Computed values

crystal  space group  functional  result
Sb2Sc2Se3STe2  Cm  rVV10  cell volume 565.5 Å³; number of formula units Z 2
hexagonal ReB2  P63/mmc  PBEsol  cell volume (6 atoms) 54.19 Å³; volume per atom 9.032 Å³
LaInO₃  P6₃/mmc  r2SCAN  cell volume (Z = 2) 157.0 Å³
SiC  P6₃/mmc  LDA  cell volume (4 atoms) 32.98 Å³
NbTe₃  P2₁/m  rev-vdW-DF2  cell volume 217.8 Å³; number of formula units Z 2
UHfNb₂C₄  P2/m  r2SCAN  cell volume 99.52 Å³; number of atoms in the cell 8
Cd₂OSe  I4̄2d  r2SCAN  cell volume 344.9 Å³; number of atoms in the cell 16
Ga₂AlAs₃  P3m1  PBE+D4  cell volume 136.5 Å³; number of formula units Z 1
Mg₂YNi  Cmcm  r2SCAN  cell volume 330.5 Å³; number of formula units Z 4
D024 HfPd3  P63/mmc  PBEsol  cell volume 247.7 Å³; number of formula units Z 4; volume per atom 15.48 Å³
Ta₂NbS₆  Cm  r2SCAN+D3(BJ)-ATM+SOC  cell volume 353.9 Å³; number of formula units Z 2; volume per atom 19.66 Å³
MgZrTa  Cmme  PET-OMAD-S (machine-learned potential)  cell volume (12 atoms) 243.2 Å³
SrCdF4  R-3m  PBEsol  cell volume (hexagonal axes, 18 atoms) 259.4 Å³
AlBPSb  P3m1  rSCAN  cell volume 77.70 Å³; number of formula units Z 1
In2SeS  P-6m2  LDA  cell volume (8 atoms) 211.3 Å³
BeZn₃O₄  Cm  MACE-MPA-0 (machine-learned potential)  cell volume 175.2 Å³; number of formula units Z 2; volume per atom 10.95 Å³
Li₂CoH₄  I4/mmm  r2SCAN  cell volume 99.40 Å³; number of atoms in the cell 14
C9H8ClNO3  P-1  r2SCAN+rVV10  cell volume 452.3 Å³; number of atoms in the cell 44; volume per atom 10.28 Å³
La₂CoPdO₆  R3̄  r2SCAN+U  cell volume (hexagonal axes) 370.5 Å³; number of formula units Z 3
Ge₂TeSe₆  P3̄1m  BEEF-vdW  cell volume 251.2 Å³; number of atoms in the cell 9
Ge₃SiC  Cm  SevenNet-l3i5 (machine-learned potential)  cell volume 356.9 Å³; number of atoms in the cell 20; volume per atom 17.85 Å³
CsLi₄GaO₄  C2  r2SCAN  cell volume 477.2 Å³; number of atoms in the cell 40
ScRhNiIn  F4̄3m  r2SCAN  cell volume (Z = 4) 253.6 Å³; volume per atom 15.85 Å³
InGaSb2  P3m1  PBEsol  cell volume 125.4 Å³; number of atoms in the cell 4
Chevrel-phase HgMo₆S₈  -  r2SCAN  cell volume (hexagonal axes) 842.0 Å³; number of formula units Z 3
Au₂AgCuIn  R3m  PET-MAD-S 1.6 (machine-learned potential)  cell volume (hexagonal axes, 15 atoms) 263.2 Å³; volume per atom 17.55 Å³
Cs₆ZnSe₄  P6₃mc  PBE  cell volume (22 atoms) 933.7 Å³
LiNb₂O₄H  R3̄m  r2SCAN  cell volume (hexagonal axes, Z = 3) 225.6 Å³
Tl  P6₃/mmc  PBE+D3(BJ)  cell volume (2 atoms) 59.19 Å³
zircon-type TbVO₄  -  PBE+D3  cell volume (24 atoms) 324.5 Å³
LiO  P42/mnm  r2SCAN  cell volume 76.84 Å³; number of atoms in the cell 8
Cd₂Al₃  P3̄m1  PET-OMAD-S (machine-learned potential)  cell volume 104.5 Å³; number of formula units Z 1